TiPtAuAl in F4̄3m | r²SCAN | Re εr at 633 nm wavelength: 2.6 | Im(ε) at 633 nm: 13
NdPt₂B in P6₂22 | r²SCAN | Re εr at 633 nm wavelength: -0.87 | Im(ε) at 633 nm: 19
CaLaPd₅Ge₂ in P4/mmm | r²SCAN | Re εr at 633 nm wavelength: 0.36 | Im(ε) at 633 nm: 19
Cs₂Yb₂SbP in P4mm | r2SCAN+rVV10 | Re εr at 633 nm wavelength: 6.9 | Im(ε) at 633 nm: 1.2
TiFe₄Si₂ in P4₂/mnm | r²SCAN | Re εr at 633 nm wavelength: -1.7 | Im(ε) at 633 nm: 27
Nb₁₂ZnAl₃ in Pmmm | r²SCAN | Re εr at 633 nm wavelength: -4.0 | Im(ε) at 633 nm: 28
Y₂AgGa in Amm2 | r²SCAN | Re εr at 633 nm wavelength: -5.8 | Im(ε) at 633 nm: 15
Ca3Pd4In4 in Immm | r²SCAN | Re εr at 633 nm wavelength: -9.4 | Im(ε) at 633 nm: 12
BaLaIn₄ in F4̄3m | r²SCAN | Re εr at 633 nm wavelength: -0.99 | Im(ε) at 633 nm: 18
La₃HfP₅ in P6₃/mcm | r²SCAN | Re εr at 633 nm wavelength: 13 | Im(ε) at 633 nm: 12
NdZnSn in P6₃/mmc | r²SCAN | Re εr at 633 nm wavelength: 1.8 | Im(ε) at 633 nm: 20
La₅Ru₂Pt₂ in Cmce | r²SCAN | Re εr at 633 nm wavelength: -3.5 | Im(ε) at 633 nm: 28